formula & symmetry & system & functional & remark & net magnetization [μB/atom] \\
\hline
Tc4GeAs6Te & Pm, no. 6 & - & DFT (LDA) & - & 0.00 \\
Ag6AuF12 & P-1, no. 2 & - & DFT-r2SCAN & - & 0.05 \\
VNi & P4/mmm, no. 123 & - & DFT-r2SCAN & - & 0.00 \\
Y3CoAg2 & Cmmm, no. 65 & - & DFT-r2SCAN & - & 0.00 \\
GdCu2 & Imma, no. 74 & - & DFT-r2SCAN & - & 2.49 \\
Ti5NiSb2 & I4/mcm & - & DFT-r2SCAN & - & 0.31 \\
YMn2Al2C & P4/mmm, no. 123 & - & DFT-r2SCAN & - & 0.00 \\
Na2Ti2As2O & I4/mmm & - & rev-vdW-DF2 & - & 0.03 \\
TaVPd & P4/nmm, no. 129 & - & DFT-r2SCAN & - & 0.00 \\
CdGaAlS4 & I-4, no. 82 & - & DFT-HSE06 & - & 0.00 \\
Li3MgBiSe & R3m & - & r2SCAN+rVV10 & - & 0.00 \\
C14H10Br2CoN2S2 & P2/c & - & r2SCAN+rVV10 & - & 0.00 \\
Fe3N2 & I4/mmm, no. 139 & +0.75% uniaxial strain along [100] & DFT-PBEsol & not the ground state & 0.00 \\
HfTiAl & P6_3/mmc, no. 194 & - & DFT-r2SCAN & - & 0.00 \\
CaMnPH & P6_3mc, no. 186 & on the lattice of CaCdPH & WC & - & 1.19 \\
Na3PuCl8 & P2, no. 3 & - & r2SCAN+rVV10 & - & 0.00 \\
layered perovskite Sr2RuO4 & I4/mmm & - & DFT-r2SCAN & - & 0.29 \\
CrUO6 & C2/m, no. 12 & - & r2SCAN+rVV10 & - & 0.00 \\
ScBeCCl & P6_3mc, no. 186 & - & DFT-r2SCAN & - & 0.00 \\
Hf2(CN2)N2 & P-3m1, no. 164 & - & r2SCAN+rVV10 & - & 0.00 \\
SrCuCrTe3 & P2_1/m, no. 11 & - & r2SCAN+rVV10 & - & 0.00 \\
CrIr2 & Pnma, no. 62 & - & DFT-r2SCAN & - & 0.00 \\
FeRhNi & I4mm, no. 107 & - & PBEsol+SOC & - & 1.08 \\
Fe2InO & I4_1/amd, no. 141 & - & DFT-PBEsol & not the ground state & 0.00 \\